Li3Pu2Br8 (lithium plutonium bromide) (space group No. 2) was studied in r2SCAN+rVV10, where its ΔE_hull equals 51 meV/atom, its cohesive energy of the solid equals 3.65 eV/atom, its volumetric mass density equals 5.23 g cm⁻³ and its formation enthalpy with spin-orbit coupling equals -1.752 eV/atom.

Within DFT (r2SCAN), La8In3Sn (space group Pmmn) is found to have a Fermi-level DOS projected onto La 5d orbitals (per eV per La atom) of 0.80, a Fermi-level DOS projected onto La 4f orbitals (per eV per La atom) of 0.088, a Fermi-level DOS projected onto In 5s orbitals (per eV per In atom) of 0.019, a Fermi-level DOS projected onto In 5p orbitals (per eV per In atom) of 0.36, a Fermi-level DOS projected onto Sn 5s orbitals (per eV per Sn atom) of 0.008 and a Fermi-level DOS projected onto Sn 5p orbitals (per eV per Sn atom) of 0.13.